DFT results

rhombohedral La2NiO12Ra2W2 [R-3m, #166] was studied in r2SCAN+U, where its W–O nearest-neighbor distance equals 1.85 Å, its Ni–O nearest-neighbor distance equals 2.05 Å, its La–O nearest-neighbor distance equals 2.61 Å and its Ra–O nearest-neighbor distance equals 2.89 Å. Within r2SCAN+rVV10, triclinic C17H18O3S [P-1, #2] is found to have a H–O nearest-neighbor distance of 0.98 Å, a C–H nearest-neighbor distance of 1.08 Å, a C–O nearest-neighbor distance of 1.36 Å, a d_NN(C–C) of 1.38 Å and an O–S nearest-neighbor distance of 1.51 Å. Within r2SCAN meta-GGA, LaEuCuO4 [I4mm] is found to have a Cu–O nearest-neighbor distance of 1.97 Å, a Eu–O nearest-neighbor distance of 2.31 Å and a La–O nearest-neighbor distance of 2.35 Å. Within r2SCAN+rVV10, monoclinic Ag6SeTe2 [C2/c, #15] is found to have an Ag–Se nearest-neighbor distance of 2.61 Å, an Ag–Te nearest-neighbor distance of 2.77 Å and a d_NN(Ag–Ag) of 2.79 Å. Within r2SCAN+rVV10, Ba8RhAs3I4 [R-3m] is found to have a Ba–Rh nearest-neighbor distance of 3.13 Å, a Ba–As nearest-neighbor distance of 3.23 Å and a Ba–I nearest-neighbor distance of 3.65 Å. Within r2SCAN meta-GGA, cubic CaCs10Sn12 [I-43m, #217] is found to have a d_NN(Sn–Sn) of 2.91 Å, a Ca–Sn nearest-neighbor distance of 3.48 Å and a Cs–Sn nearest-neighbor distance of 3.90 Å. monoclinic AsSe2 [C2, #5] was studied in r2SCAN+rVV10, where its d_NN(Se–Se) equals 2.34 Å and its As–Se nearest-neighbor distance equals 2.40 Å. Within r2SCAN meta-GGA, monoclinic BaCd2K2O4 [C2/m, #12] is found to have a Cd–O nearest-neighbor distance of 2.10 Å, a Ba–O nearest-neighbor distance of 2.67 Å and a K–O nearest-neighbor distance of 2.74 Å.